LaAsO4 in I41/a was studied in DFT-r2SCAN, where its electron Frohlich coupling equals 2.87, its electron polaron binding equals 164 meV, its electron polaron mass equals 1.4 m_e, its hole Frohlich coupling equals 7.39 and its mean longitudinal polar phonon equals 55 meV.

rhombohedral ytterbium cobalt gallium oxide (YbCoGaO4) in R3m was studied in r²SCAN+U, where its energy above hull equals 20 meV/atom, its density equals 7.21 g/cm³ and its formation energy with spin-orbit coupling equals -2.423 eV/atom.

orthorhombic silver indium zirconium sulfide (AgInZrS4) in Imma (at 300 K) was studied in DFT-r2SCAN, where its median free path (heat carriers) equals 17 nm, its median speed (heat carriers) equals 2.0 km/s and its median lifetime (heat carriers) equals 8.5 ps.

Within r²SCAN+U+rVV10 shifted to the HSE06 gap, triclinic cesium mercury manganese chloride (CsHg2MnCl8) in P-1 is found to have a refractive index at 589 nm (at 32° from a) of 1.79, a refractive index at 589 nm (at 39° from b) of 2.01 and a refractive index at 589 nm (at 24° from c) of 2.15.